AgCd2InS4 (Cm), at 300 K | r2SCAN+rVV10 | frequency at 50% cumulative lattice thermal conductivity for 100 nm grains 49 cm⁻¹ | frequency at 90% cumulative lattice thermal conductivity for 100 nm grains 118 cm⁻¹